Task: estimate the r2SCAN result for hexagonal perovskite Ba5Nb4O15.
Answer: relative change in cell parameter a (%) for a relative volume change of 1% 0.29 and axial strain εc (%) at a volume strain of 1% 0.43

Task: estimate the r2SCAN+U result for AlWO4 in C2/m, #12.
Answer: relative change in cell parameter a (%) for a relative volume change of 1% 0.37, percent change in lattice parameter b per 1% change in volume 0.27 and axial strain εc (%) at a volume strain of 1% 0.36

Q: What does r2SCAN+U give for Co3V2O8 in Cmc21?
A: The relative change in cell parameter a (%) for a relative volume change of 1% is 0.40, the percent change in lattice parameter b per 1% change in volume is 0.30 and the axial strain εc (%) at a volume strain of 1% is 0.30.

Task: estimate the r2SCAN result for Ca3Ag2Al7 in R-3m, #166.
Answer: relative change in cell parameter a (%) for a relative volume change of 1% 0.36 and axial strain εc (%) at a volume strain of 1% 0.28

Q: What does r2SCAN give for Y2O2(CN2) in P-3m1?
A: The relative change in cell parameter a (%) for a relative volume change of 1% is 0.38 and the axial strain εc (%) at a volume strain of 1% is 0.25.

Task: estimate the r2SCAN result for Ba2ZnB6O12 in P-1, #2.
Answer: relative change in cell parameter a (%) for a relative volume change of 1% 0.04, percent change in lattice parameter b per 1% change in volume 0.06 and axial strain εc (%) at a volume strain of 1% 0.82

Task: estimate the r2SCAN result for K4PbF6 in R-3c, #167.
Answer: relative change in cell parameter a (%) for a relative volume change of 1% 0.41 and axial strain εc (%) at a volume strain of 1% 0.17

Task: estimate the r2SCAN+U result for CoNbO4 in C2/m.
Answer: relative change in cell parameter a (%) for a relative volume change of 1% 0.36, percent change in lattice parameter b per 1% change in volume 0.32 and axial strain εc (%) at a volume strain of 1% 0.33